SG4 run on Y3Sc2GaN6 in Cmmm finished: volume of the conventional unit cell = 304.4 Å³, number of formula units Z = 2
PET-MAD-S 1.6 (machine-learned potential) run on ordered NbW0.25Mo0.75 in P4/mmm finished: volume of the conventional unit cell (8 atoms) = 135.2 Å³, volume per atom = 16.90 Å³
LAK run on ordered Ba0.75Sr0.25Po in Pm-3m finished: volume of the conventional unit cell (8 atoms) = 377.8 Å³, volume per atom = 47.23 Å³
GGA-PBEsol run on CaSrSn2O6 in P4/mmm finished: volume of the conventional unit cell = 131.8 Å³, number of formula units Z = 1, volume per atom = 13.18 Å³
r2SCAN+rVV10 run on GaGdF6 in R-3 finished: volume of the conventional unit cell (hexagonal axes) = 331.4 Å³, number of formula units Z = 3
r2SCAN+U run on Np3SrRb4O12 in Im-3m finished: volume of the conventional unit cell = 661.6 Å³, number of atoms in the cell = 40
WC run on La6C2BiSb in Fm-3m finished: volume of the conventional unit cell = 1103 Å³, number of atoms in the cell = 40
r²SCAN run on ZnHg2Te3 in Cc finished: volume of the conventional unit cell (24 atoms) = 790.7 Å³
PET-OMat-S (machine-learned potential) run on PdCo in C2/m finished: volume of the conventional unit cell (8 atoms) = 106.6 Å³
GGA-PBEsol run on Rh2HgSn in Fm-3m finished: volume of the conventional unit cell = 262.2 Å³, number of formula units Z = 4, volume per atom = 16.39 Å³
HSE06 run on Pt2Np in Fd-3m finished: volume of the conventional unit cell (Z = 8) = 457.8 Å³, volume per atom = 19.07 Å³
r²SCAN run on Cd2Pd2Mg3Sc5 in F-43m finished: volume of the conventional unit cell (Z = 8) = 2069 Å³, volume per atom = 21.55 Å³